Simulation summary

triclinic MgSe₂O₇ (P1̄, No. 2) by r²SCAN → electron Frohlich coupling 2.51, electron polaron binding 159 meV, electron polaron mass 1.2 m_e, hole Frohlich coupling 8.93, mean longitudinal polar phonon 61 meV
orthorhombic strontium thiogallate (SrGa₂S₄) (Cccm, No. 66) by r²SCAN → electron Frohlich coupling 1.40, electron polaron binding 47 meV, electron polaron mass 0.61 m_e, hole Frohlich coupling 2.11, hole polaron binding 72 meV, hole polaron mass 1.5 m_e
orthorhombic AgLaBaTe₂Se (Cmcm, No. 63) by r²SCAN+rVV10 and r²SCAN → electron Frohlich coupling 1.37, electron polaron binding 27 meV, electron polaron mass 0.76 m_e, hole Frohlich coupling 1.32, hole polaron binding 26 meV, hole polaron mass 0.68 m_e
SrP3 (C2/m) by r²SCAN → electron Frohlich coupling 0.647, electron polaron binding 14 meV, electron polaron mass 0.46 m_e, mean longitudinal polar phonon 21 meV
rhombohedral calcium uranate by r²SCAN → electron Frohlich coupling 3.88, electron polaron binding 296 meV, hole Frohlich coupling 2.51, hole polaron binding 185 meV, hole polaron mass 3.5 m_e
trigonal InSiS₃ (P3̄1m, No. 162) by r²SCAN+rVV10 and r²SCAN → electron Frohlich coupling 0.672, electron polaron binding 22 meV, electron polaron mass 0.25 m_e, hole Frohlich coupling 1.95, hole polaron binding 65 meV, hole polaron mass 2.4 m_e
Ba2SmInSe5 (Cmc21) by r²SCAN+rVV10 and r²SCAN → electron Frohlich coupling 1.12, electron polaron binding 24 meV, electron polaron mass 0.30 m_e, hole Frohlich coupling 2.02, hole polaron binding 44 meV, hole polaron mass 1.2 m_e
reidite-type hafnium silicate by r²SCAN → electron Frohlich coupling 6.34, hole Frohlich coupling 3.99, hole polaron binding 337 meV, mean longitudinal polar phonon 80 meV
trigonal GaBiTeO₆ (P3̄1c, No. 163) by r²SCAN → electron Frohlich coupling 1.98, electron polaron binding 113 meV, electron polaron mass 0.70 m_e, hole Frohlich coupling 2.30, hole polaron binding 132 meV, hole polaron mass 1.0 m_e
monoclinic Pb₂PO₄I (P2₁/c, No. 14) by r²SCAN → electron Frohlich coupling 3.35, electron polaron binding 99 meV, electron polaron mass 1.2 m_e, hole Frohlich coupling 6.58, mean longitudinal polar phonon 28 meV
BaSn4(PO4)6 (R-3) by r²SCAN → electron Frohlich coupling 2.67, electron polaron binding 165 meV, electron polaron mass 0.94 m_e, mean longitudinal polar phonon 60 meV
tetragonal CdBaAsF (P4/nmm, No. 129) by r²SCAN → electron Frohlich coupling 1.16, electron polaron binding 32 meV, electron polaron mass 0.33 m_e, mean longitudinal polar phonon 27 meV
ZnGa2GeN4 (I-42m) by r²SCAN → electron Frohlich coupling 0.429, electron polaron binding 38 meV, electron polaron mass 0.20 m_e, hole Frohlich coupling 1.10, hole polaron binding 98 meV, mean longitudinal polar phonon 88 meV
rhombohedral GaMg₂SbO₆ (R3, No. 146) by r²SCAN → electron Frohlich coupling 1.47, electron polaron binding 118 meV, electron polaron mass 0.47 m_e, mean longitudinal polar phonon 78 meV